crystal; space group; method; result
KAgPaTe₃; Cmcm; r²SCAN+rVV10; "nearest neighbours (Ag–Te) 2.78 Å; nearest neighbours (Pa–Te) 3.11 Å; nearest neighbours (K–Te) 3.52 Å"
TaPd₂Se₃; P2₁/m; r²SCAN+rVV10; "interband ε2 (3 eV) 11; interband ε2 (5 eV) 6.5"